Computed values

We ran HSE06 on tetragonal Cs2Ca2PAs in I-4m2 and found that its unit cell volume is 1738 Å³ and its number of formula units Z is 8.